Computed values

compound & symmetry & method & result & lab value \\
\hline
ordered K$_{0.5}$Li$_{0.5}$BeAs & P$\bar{3}$m1 & r²SCAN & ρ$_{calc}$ 3.14 g/cc; cohesive energy 3.17 eV/atom & - \\
KNaMoO4 & Fdd2 & GGA-PBEsol & ρ$_{calc}$ 3.17 g/cc & - \\
LuPdAl & P$\bar{6}$2m & r²SCAN & ρ$_{calc}$ 9.03 g/cc; decomposition energy ΔE$_d$ (compound minus competing phases) 17 meV per atom; cohesive energy 4.91 eV/atom; Fermi-level density of states 0.57 per eV per atom & - \\
Mn$_5$NiRhPd & Immm & r²SCAN & ρ$_{calc}$ 8.01 g/cc; cohesive energy 4.08 eV/atom; Fermi-level density of states 0.40 per eV per atom & - \\
TiPN3 & Cc & r²SCAN & ρ$_{calc}$ 3.03 g/cc; cohesive energy 5.52 eV/atom & - \\
RuReO$_6$ & R$\bar{3}$ & r²SCAN & ρ$_{calc}$ 6.41 g/cc; decomposition energy ΔE$_d$ (compound minus competing phases) 57 meV per atom; cohesive energy 5.18 eV/atom; Fermi-level density of states 0.14 per eV per atom & - \\
YAgSn$_2$ & I4/mcm & r²SCAN & ρ$_{calc}$ 7.62 g/cc; cohesive energy 3.83 eV/atom; Fermi-level density of states 0.305 per eV per atom & - \\
LiMnBO$_3$ & Cc & r2SCAN+U & ρ$_{calc}$ 3.23 g/cc; decomposition energy ΔE$_d$ (compound minus competing phases) 51 meV per atom & - \\
Cu$_4$Ho$_2$Ge$_3$Si & #99 & r²SCAN & ρ$_{calc}$ 8.50 g/cc; decomposition energy ΔE$_d$ (compound minus competing phases) -1 meV per atom; Fermi-level density of states 0.20 per eV per atom & - \\
HfTi$_2$Se$_6$ & R$\bar{3}$ & r2SCAN+D4 & ρ$_{calc}$ 5.87 g/cc; Fermi-level density of states 0.042 per eV per atom & - \\
BaCuSn$_3$ & I4mm & GGA-PBE & ρ$_{calc}$ 6.71 g/cc; decomposition energy ΔE$_d$ (compound minus competing phases) -20 meV per atom; cohesive energy 3.38 eV/atom; Fermi-level density of states 0.29 per eV per atom & - \\
PtBr$_4$ & P2/c & r2SCAN+rVV10 & ρ$_{calc}$ 6.22 g/cc; decomposition energy ΔE$_d$ (compound minus competing phases) 7 meV per atom; cohesive energy 2.72 eV/atom & PtBr4 (Pbca): cohesive energy = 2.43 eV per atom (heats of formation) \\
Na$_4$CrO$_2$F$_3$ & C2/m & r2SCAN+rVV10 & ρ$_{calc}$ 3.50 g/cc; cohesive energy 4.32 eV/atom & - \\
Pa$_3$Pt$_2$P$_3$ & R3m & r²SCAN & ρ$_{calc}$ 12.27 g/cc; decomposition energy ΔE$_d$ (compound minus competing phases) 22 meV per atom; cohesive energy 6.33 eV/atom & - \\
LaF$_3$ & R$\bar{3}$c & r²SCAN & ρ$_{calc}$ 5.79 g/cc; decomposition energy ΔE$_d$ (compound minus competing phases) 153 meV per atom; cohesive energy 6.00 eV/atom & LaF3 (P-3c1): density = 5.94 g/cm³ (given as specific gravity), cohesive energy = 6.13 eV per atom (heats of formation) \\
ordered Rb$_{0.5}$K$_{0.5}$Pt$_2$ & F$\bar{4}$3m & r2SCAN+rVV10 & ρ$_{calc}$ 12.77 g/cc; decomposition energy ΔE$_d$ (compound minus competing phases) 76 meV per atom; cohesive energy 4.54 eV/atom; Fermi-level density of states 0.36 per eV per atom & - \\
NbIrSi & Pnma & r²SCAN & ρ$_{calc}$ 11.72 g/cc; decomposition energy ΔE$_d$ (compound minus competing phases) -209 meV per atom; cohesive energy 7.01 eV/atom; Fermi-level density of states 0.19 per eV per atom & - \\
NaSrBi & P$\bar{6}$2m & GGA-PBE & ρ$_{calc}$ 5.17 g/cc; decomposition energy ΔE$_d$ (compound minus competing phases) -73 meV per atom; cohesive energy 2.49 eV/atom & - \\
ThOs$_2$ & Fd$\bar{3}$m & r²SCAN & ρ$_{calc}$ 17.87 g/cc; decomposition energy ΔE$_d$ (compound minus competing phases) 9 meV per atom; cohesive energy 7.64 eV/atom; Fermi-level density of states 0.77 per eV per atom & - \\
Rb$_2$K$_5$MgSn & P$\bar{6}$m2 & r²SCAN & ρ$_{calc}$ 1.37 g/cc; decomposition energy ΔE$_d$ (compound minus competing phases) 43 meV per atom; cohesive energy 1.26 eV/atom; Fermi-level density of states 0.68 per eV per atom & - \\
NbGe$_2$ & Fddd & r²SCAN & ρ$_{calc}$ 8.08 g/cc; cohesive energy 5.02 eV/atom; Fermi-level density of states 0.337 per eV per atom & NbGe2 (CrSi2 type, P6222): density = 8.295 g/cm³ (X-ray density) \\
Zr$_{11}$TiO$_{24}$ & P1 & r²SCAN & ρ$_{calc}$ 5.84 g/cc; decomposition energy ΔE$_d$ (compound minus competing phases) 27 meV per atom; cohesive energy 7.44 eV/atom & - \\
Rb$_2$KGe$_3$Cl$_9$ & P2$_1$/m & r2SCAN+rVV10 & ρ$_{calc}$ 2.86 g/cc; decomposition energy ΔE$_d$ (compound minus competing phases) 0 meV per atom; cohesive energy 3.33 eV/atom & - \\
Rh2SiP2 & P63/mmc & r²SCAN & ρ$_{calc}$ 6.53 g/cc; decomposition energy ΔE$_d$ (compound minus competing phases) 399 meV per atom; cohesive energy 4.85 eV/atom; Fermi-level density of states 0.42 per eV per atom & - \\
HgSbF3 & R3m & rev-vdW-DF2 & ρ$_{calc}$ 5.76 g/cc; decomposition energy ΔE$_d$ (compound minus competing phases) 97 meV per atom & - \\
LuThNbO$_6$ & Imm2 & r²SCAN & ρ$_{calc}$ 9.05 g/cc; decomposition energy ΔE$_d$ (compound minus competing phases) 206 meV per atom; cohesive energy 7.23 eV/atom & - \\
Mg$_2$(BH$_4$)F$_3$ & R$\bar{3}$ & r2SCAN+rVV10 & ρ$_{calc}$ 1.65 g/cc; decomposition energy ΔE$_d$ (compound minus competing phases) 98 meV per atom; cohesive energy 3.98 eV/atom & - \\
TlBaBr$_3$ & Pnma & r2SCAN+rVV10 & ρ$_{calc}$ 5.42 g/cc; decomposition energy ΔE$_d$ (compound minus competing phases) 41 meV per atom; cohesive energy 3.68 eV/atom & - \\
Li3Au3GeBi2 & Imm2 & r²SCAN & ρ$_{calc}$ 9.58 g/cc; decomposition energy ΔE$_d$ (compound minus competing phases) 37 meV per atom; cohesive energy 2.96 eV/atom; Fermi-level density of states 0.34 per eV per atom & - \\
Li$_4$YNiSi$_3$ & P4/nmm & GGA-PBE & ρ$_{calc}$ 3.07 g/cc; decomposition energy ΔE$_d$ (compound minus competing phases) 44 meV per atom; cohesive energy 3.69 eV/atom; Fermi-level density of states 0.39 per eV per atom & - \\
SrAuBi & P-6m2 & r²SCAN & ρ$_{calc}$ 8.91 g/cc; decomposition energy ΔE$_d$ (compound minus competing phases) 46 meV per atom; cohesive energy 3.30 eV/atom; Fermi-level density of states 0.21 per eV per atom & - \\
K$_4$H$_3$(BH$_4$) & R3m & r2SCAN+rVV10 & ρ$_{calc}$ 1.39 g/cc; decomposition energy ΔE$_d$ (compound minus competing phases) 23 meV per atom; cohesive energy 2.56 eV/atom & - \\